Compound; Symmetry; Method; Result
Na₃SbS₄; I4̄3m, #217; DFT-r2SCAN; "volume of the conventional unit cell 369.6 Å³; number of formula units Z 2"
V₄SiAs₄; P4/mmm, #123; r2SCAN+rVV10; "volume of the conventional unit cell 148.0 Å³; number of formula units Z 1"
LaY; Pmmn, #59; DFT-r2SCAN; volume of the conventional unit cell (12 atoms) 425.3 Å³
SrCoAsO₆; P312, #149; DFT-HSE06; "volume of the conventional unit cell 110.5 Å³; number of atoms in the cell 9; volume per atom 12.28 Å³"